Simulation summary

Formula	Symmetry	Case	Method	Result
FeB-type YbCu	-	-	r2SCAN	width of the photon-energy range with hyperbolic dispersion 0.00 eV; ⟨ε_2^inter⟩ (800–2500 nm) 49
SrLa2MgN	P4/mmm, tetragonal	-	r²SCAN+rVV10	Sr 4d contribution to N(E_F) in states per eV per Sr atom 0.97; La 5d contribution to N(E_F) in states per eV per La atom 1.55; La 4f contribution to N(E_F) in states per eV per La atom 0.080; N 2p contribution to N(E_F) in states per eV per N atom 0.050
YNiGe	Pnma, orthorhombic	(001) surface, terminated by Y over Y and, on the other side, terminated by NiGe over NiGe	r2SCAN	mean surface excess energy per unit area 1.76 J m-2; average isotropic surface stress (positive = tensile) 0.4 N/m
CdIn2SiO6	R3	-	PBEsol	V/N 11.4 Å^3/atom